Q: What does r2SCAN+rVV10, an upper bound give for RbCu2I3 in Cmcm, orthorhombic?
A: The ferroelectric double-well depth is 0.0 meV/atom and the polarisation switching energy barrier E_b is 0.0 meV/atom.